| Formula | Space group | experiment | Theory | Result |
|---|---|---|---|---|
| Cd3TeSe2 | Fdd2 | - | r²SCAN+rVV10 | shear modulus 14.1 GPa; Young's modulus 38.8 GPa; Poisson ratio 0.37; density 5.69 g/cm³; hydrostatic bulk modulus 49.8 GPa; universal anisotropy index 1.2 |
| Ta2O5 | Pmmn | Ta2O5 (amorphous): Young's modulus 140 GPa (500 nm thick deposited film, nanoindentation); Ta2O5 (orthorhombic): density 8.02 g/cm³ (theoretical density); Ta2O5 (phase not stated): shear modulus 58 GPa (effective C44 of textured sputtered film, surface acoustic waves), Poisson's ratio 0.23 (deposited film) | r2SCAN meta-GGA | shear modulus 61.5 GPa; Young's modulus 168 GPa; Poisson ratio 0.37; density 7.59 g/cm³; hydrostatic bulk modulus 213 GPa; universal anisotropy index 3.1 |
| GaCaLiN2 | P21/c | GaCaLiN2 (monoclinic): density 4.042 g/cm³ (173 K, calculated from X-ray cell) | r2SCAN meta-GGA | shear modulus 91.9 GPa; Young's modulus 218 GPa; Poisson ratio 0.18; density 4.10 g/cm³; hydrostatic bulk modulus 115 GPa; universal anisotropy index 0.14 |
| BeHgSe2 | I-42d | - | r2SCAN meta-GGA | shear modulus 29 GPa; Young's modulus 76 GPa |
| ordered In1.2Ga0.8Te5 | C2/m | - | r²SCAN+rVV10 | shear modulus 13 GPa; Young's modulus 32 GPa |
| ordered Ge0.75Si0.25O2 | Cmmm | - | r2SCAN meta-GGA | shear modulus 165 GPa; Young's modulus 410 GPa |
| HfScP2 | I41/amd | - | r2SCAN meta-GGA | shear modulus 84.2 GPa; Young's modulus 207 GPa; Poisson ratio 0.23; density 6.51 g/cm³; hydrostatic bulk modulus 127 GPa; universal anisotropy index 0.67 |
| RuMgF6 | R-3 | - | r2SCAN meta-GGA | shear modulus 30 GPa; Young's modulus 67 GPa |